When Ba6PSe2Cl3 in C2/m is calculated with r2SCAN+rVV10, the occupation n_5p per Ba atom is 5.9, the centre of gravity of the occupied Ba 5p states with respect to the Fermi energy is -14.76 eV, the occupation n_3p per P atom is 5.0, the centre of gravity of the occupied P 3p states with respect to the Fermi energy is -2.30 eV, the occupation n_4p per Se atom is 5.4 and the centre of gravity of the occupied Se 4p states with respect to the Fermi energy is -3.86 eV.